Computed values

[r2SCAN+rVV10] KDyMnSe3 [Cmcm] (remark: 4f levels left out): energy above hull = 22 meV/atom, density = 5.03 g/cm³, net moment without 4f moments = 0.00 μB per formula unit
[r2SCAN] NaGd2F7 [R-3m]: energy above hull = 78 meV/atom, cohesive energy = 5.59 eV/atom, density = 5.31 g/cm³
[r2SCAN] TlMgPuO6 [P42nm]: energy above hull = 86 meV/atom, cohesive energy = 4.67 eV/atom, density = 8.07 g/cm³, formation energy with spin-orbit coupling = -2.052 eV/atom
[r2SCAN] LiNbO3 [P4mm]: energy above hull = 86 meV/atom, cohesive energy = 6.02 eV/atom, density = 3.91 g/cm³; vs lab value: LiNbO3 (trigonal, R3c): density = 4.64 g/cm³ (X-ray density)
[r2SCAN+rVV10] KSc5Se8 [C2/m]: energy above hull = 5 meV/atom, cohesive energy = 5.06 eV/atom, density = 4.22 g/cm³
[r2SCAN+rVV10] K2SrNpSe4 [P2/m]: energy above hull = 9 meV/atom, cohesive energy = 4.25 eV/atom, density = 4.86 g/cm³, formation energy with spin-orbit coupling = -1.809 eV/atom
[r2SCAN] InRhPuO6 [P-31c]: energy above hull = 99 meV/atom, cohesive energy = 5.05 eV/atom, density = 8.30 g/cm³, formation energy with spin-orbit coupling = -1.962 eV/atom
[r2SCAN+rVV10] Cs2LiVSe4 [Fddd]: energy above hull = 0.0 meV/atom, cohesive energy = 3.63 eV/atom, density = 4.07 g/cm³
[r2SCAN+U] Cs2KUCl6 [Fm-3m]: energy above hull = 21 meV/atom, density = 3.36 g/cm³
[r2SCAN+rVV10] CsPb2F5 [I4/mmm]: energy above hull = 15 meV/atom, cohesive energy = 4.10 eV/atom, density = 7.17 g/cm³, formation energy with spin-orbit coupling = -2.587 eV/atom
[r2SCAN+U] CoHPO4·H2O [R-3]: energy above hull = 0.0 meV/atom, density = 3.06 g/cm³
[r2SCAN+U] Mn3(PO4)2 [P21/c]: energy above hull = 0.0 meV/atom, density = 3.67 g/cm³; vs lab value: Mn3(PO4)2 (phase not stated): density = 3.798 g/cm³ (X-ray cell)
[r2SCAN] Na2ZnTi3O8 [R3m]: energy above hull = 56 meV/atom, cohesive energy = 5.66 eV/atom, density = 3.69 g/cm³
[r2SCAN] Am4Pd3Cu [Pmm2] (remark: One compound that might be among its lowest competing phases, Am10Pd21 (structure by analogy, space group C2/m, with 62 atoms in its primitive cell), went uncalculated, so the energy above the hull may be too low): energy above hull = 10 meV/atom
[r2SCAN+rVV10] K2CdGeSe4 [I-4]: energy above hull = 42 meV/atom, cohesive energy = 3.18 eV/atom, density = 4.03 g/cm³
[r2SCAN] half-Heusler YPdSb: energy above hull = 0.0 meV/atom, cohesive energy = 4.83 eV/atom, density = 7.41 g/cm³, formation energy with spin-orbit coupling = -1.241 eV/atom
[r2SCAN+U] Sr3Y2BiCu3FeO12 [Amm2]: energy above hull = 45 meV/atom, density = 6.32 g/cm³, formation energy with spin-orbit coupling = -2.305 eV/atom
[r2SCAN] MgRhF6 [R-3]: energy above hull = 0.0 meV/atom, cohesive energy = 4.06 eV/atom, density = 4.10 g/cm³
[r2SCAN+rVV10] C14H7N3O6 [P2/c]: energy above hull = 435 meV/atom, cohesive energy = 5.34 eV/atom, density = 1.66 g/cm³
[r2SCAN+rVV10] Ba6Bi3Sb [P21/c]: energy above hull = 89 meV/atom, cohesive energy = 3.50 eV/atom, density = 5.32 g/cm³, formation energy with spin-orbit coupling = -1.113 eV/atom
[r2SCAN+rVV10] ZnRu(NH3)4(NO)(OH)Cl4 [Cmc21]: energy above hull = 45 meV/atom, cohesive energy = 3.57 eV/atom, density = 2.42 g/cm³
[r2SCAN] Eu2HoTaO6 [P21/c] (remark: 4f levels left out): energy above hull = 0.0 meV/atom, density = 8.96 g/cm³, net moment without the 4f moments of Ho = 0.00 μB per formula unit
[r2SCAN+rVV10] C6H18Cl4P2W [P21/c]: energy above hull = 5 meV/atom, cohesive energy = 3.91 eV/atom, density = 2.22 g/cm³, formation energy with spin-orbit coupling = -0.395 eV/atom
[r2SCAN+U] BaSr7Mo8O24 [P2]: energy above hull = 3 meV/atom, density = 6.10 g/cm³